Computed values

- triclinic ReInRbO₄Br₃ (P1), temperature: 300: Boltzmann equation in PET-MAD, on a structure that the potential relaxed and DFT didn't mean width of the phonons, as a share of their frequency, at 300 K by the Boltzmann equation in a learned potential 36.46 %